DFT results

PBEsol predicts that KBa2O6I (space group Fm-3m) has a unit cell volume (40 atoms) of 633.6 Å³.